Compound  Symmetry  Functional  Remark  Result
BaCaPd2Al4  No. 38  r²SCAN  -  elastic constant (C44) 23.3 GPa; elastic constant (C55) 24.8 GPa; elastic constant (C66) 56.3 GPa
V3CrC  No. 12  r²SCAN  -  elastic constant (C44) 103 GPa; elastic constant (C55) 115 GPa; elastic constant (C66) 107 GPa; elastic constant (C15) 19.2 GPa; elastic constant (C25) 2.3 GPa; elastic constant (C35) -32.1 GPa
SrCaCoN2  No. 12  r²SCAN  -  elastic constant (C44) 25.3 GPa; elastic constant (C55) 21.9 GPa; elastic constant (C66) 30.3 GPa; elastic constant (C15) 16.4 GPa; elastic constant (C25) -11.5 GPa; elastic constant (C35) 21.0 GPa
La2PtGe  No. 11  r²SCAN  -  elastic constant (C11) 96.5 GPa; elastic constant (C12) 49.2 GPa; elastic constant (C13) 54.4 GPa; elastic constant (C22) 111 GPa; elastic constant (C23) 68.3 GPa; elastic constant (C33) 111 GPa
Mg3IrIn  P21/m  r²SCAN  -  elastic constant (C46) 4.3 GPa
V2Ru3Zn  P4/mmm  r²SCAN  -  elastic constant (C11) 395 GPa; elastic constant (C12) 189 GPa; elastic constant (C13) 161 GPa; elastic constant (C33) 355 GPa; elastic constant (C44) 112 GPa; elastic constant (C66) 138 GPa
Hf2TiNbO  P4/mmm  r²SCAN  -  elastic constant (C11) 241 GPa; elastic constant (C12) 110 GPa; elastic constant (C13) 136 GPa; elastic constant (C33) 221 GPa; elastic constant (C44) 97.7 GPa; elastic constant (C66) 80.6 GPa
melilite-type Ca2ZnGe2O7  -  r²SCAN  -  elastic constant (C11) 118 GPa; elastic constant (C12) 98.1 GPa; elastic constant (C13) 50.6 GPa; elastic constant (C33) 160 GPa; elastic constant (C44) 6.1 GPa; elastic constant (C66) 51.9 GPa
La4InC  No. 63  r²SCAN  elastically unstable  elastic constant (C44) -26.5 GPa; elastic constant (C55) 28.2 GPa; elastic constant (C66) 28.3 GPa
AgPdAuO4  No. 74  r²SCAN  -  elastic constant (C11) 172 GPa; elastic constant (C12) 72.1 GPa; elastic constant (C13) 116 GPa; elastic constant (C22) 183 GPa; elastic constant (C23) 99.3 GPa; elastic constant (C33) 192 GPa
alpha-Zn2P2O7  -  r²SCAN  -  elastic constant (C44) 60.7 GPa; elastic constant (C55) 64.1 GPa; elastic constant (C66) 35.2 GPa; elastic constant (C15) -35.9 GPa; elastic constant (C25) -29.7 GPa; elastic constant (C35) -21.3 GPa
Cs2Sn2O3  No. 62  r²SCAN+rVV10  -  elastic constant (C44) 24.3 GPa; elastic constant (C55) 6.8 GPa; elastic constant (C66) 3.4 GPa